Computed values

| Compound | Symmetry | Functional | Result |
|---|---|---|---|
| LaRh3BAs | Cmcm | r²SCAN | unit-cell volume 406.6 Å³; number of formula units Z 4 |
| trigonal Sc$_5$YO$_9$ | P31m | r²SCAN0 | volume of the conventional unit cell (15 atoms) 169.1 Å³; volume per atom 11.27 Å³ |
| orthorhombic Al$_5$O$_3$N$_3$ | Pmm2 | r²SCAN | unit cell volume 124.1 Å³; number of formula units Z 1 |
| Cu(IO3)2 | P21 | r²SCAN+U+rVV10 | cell volume V 253.1 Å³; number of atoms in the cell 18 |
| β-Sn | - | r²SCAN+rVV10 | unit cell volume (4 atoms) 108.8 Å³; volume per atom 27.19 Å³ |
| orthorhombic ordered Ta$_{0.25}$Nb$_{0.75}$C | Pmmm | MACE-MPA-0 (machine-learned potential) | unit cell volume (8 atoms) 90.96 Å³ |
| tetragonal AgIn$_2$AsTe$_2$ | I-4m2 | PET-OMAD-S (machine-learned potential) | unit cell volume 377.4 Å³; number of atoms in the cell 12 |
| rhombohedral Y$_2$IrCu$_3$ | R-3m | r²SCAN | cell volume (hexagonal axes, 18 atoms) 302.7 Å³ |
| trigonal Na$_2$W$_3$O$_9$ | P-3m1 | PET-OMAD-S (machine-learned potential) | volume of the unit cell (Z = 1) 171.8 Å³; volume per atom 12.27 Å³ |
| rhombohedral MgCdZn$_3$O$_5$ | R3m | BEEF-vdW | unit cell volume (hexagonal axes) 401.7 Å³; number of atoms in the cell 30 |
| NiZn15 | P-6m2 | r²SCAN | unit cell volume 217.9 Å³; number of formula units Z 1 |
| trigonal GaAlNAs | P3m1 | r²SCAN | unit cell volume (Z = 1) 66.12 Å³ |
| tetragonal InBAl$_2$Sb$_4$ | I-4 | HSE | conventional cell volume 436.6 Å³; number of atoms in the cell 16 |
| Ir4SnPb3 | Imm2 | GGA-PBEsol | unit cell volume 323.6 Å³; number of formula units Z 2 |
| Al5S8 | F-43m | r²SCAN+rVV10 | unit cell volume 957.3 Å³; number of formula units Z 4 |
| hexagonal Nb$_4$ZnC$_2$P | P-6m2 | r²SCAN | unit cell volume 113.0 Å³; number of atoms in the cell 8 |
| chalcopyrite AgInS$_2$ | I-42d | GGA-PBEsol | unit cell volume (Z = 4) 381.6 Å³ |
| K2NiF4-type Sr$_2$SnO$_4$ | I4/mmm | rigid-ion Morse (force field) | volume of the conventional unit cell 210.4 Å³; number of atoms in the cell 14 |
| cubic FeCo$_3$ | Pm-3m | MEAM (force field) | unit cell volume (4 atoms) 45.35 Å³ |
| tetragonal CsKTe | P4$_2$/mmc | PBEsol+D3(BJ) | volume of the conventional unit cell (Z = 2) 289.9 Å³ |
| tetragonal CuAgCl$_2$ | P-4m2 | MACE-MPA-0 (machine-learned potential) | unit cell volume 95.00 Å³; number of formula units Z 1 |
| CdHg4SeSTe3 | Pm, #6 | r²SCAN | volume of the conventional unit cell 646.9 Å³; number of formula units Z 2 |
| Ca2CdO3 | Immm | r²SCAN+rVV10 | unit cell volume (Z = 2) 160.1 Å³; volume per atom 13.34 Å³ |
| cubic GaN | - | GGA-PBE | unit cell volume 94.15 Å³; number of formula units Z 4; volume per atom 11.77 Å³ |
| RuB | P-6m2 | SG4 | unit-cell volume 19.80 Å³; number of atoms in the cell 2 |
| cubic NiH | Fm-3m | PET-OMat-S (machine-learned potential) | cell volume V (8 atoms) 51.18 Å³; volume per atom 6.398 Å³ |
| HfZrO4 | P21 | GGA-PBEsol | volume of the unit cell 138.2 Å³; number of atoms in the cell 12 |
| hexagonal Ca$_3$PbBr$_8$ | P6$_3$mc | HSEsol | volume of the unit cell (Z = 2) 841.0 Å³ |
| KTe3 | Amm2 | r²SCAN+rVV10 | unit cell volume 278.0 Å³; number of formula units Z 2; volume per atom 34.75 Å³ |
| trigonal Ca$_2$AlGaSn$_2$H$_2$ | P3m1 | GGA-PBEsol | cell volume V (16 atoms) 315.7 Å³ |
| monoclinic CaSi$_2$O$_5$ | P2$_1$/c | r²SCAN+rVV10 | unit cell volume 385.0 Å³; number of atoms in the cell 32 |
| monoclinic CaPbAc$_2$O$_6$ | P2$_1$/c | r²SCAN | volume of the conventional unit cell (Z = 2) 314.8 Å³ |